First-principles data

Q: What does PET-MAD-S 1.6+D3(BJ) (machine-learned potential) give for triclinic C6H4F4Br2As2 (space group P-1)?
A: The volume of the unit cell is 295.2 Å³, the number of formula units Z is 1 and the volume per atom is 16.40 Å³.

Q: What does DFT-PBEsol give for monoclinic Al2InO6Sc (space group Cm)?
A: The unit cell volume is 230.8 Å³, the number of atoms in the cell is 20 and the volume per atom is 11.54 Å³.

Task: estimate the MACE-MPA-0 (machine-learned potential) result for tetragonal Rh2SiZn (space group P4/mmm).
Answer: unit cell volume 53.04 Å³ and number of atoms in the cell 4

Q: What does MACE-MPA-0 (machine-learned potential) give for trigonal BaCa2MgO8Sn2 (space group P-3)?
A: The volume of the unit cell (Z = 1) is 211.2 Å³ and the volume per atom is 15.08 Å³.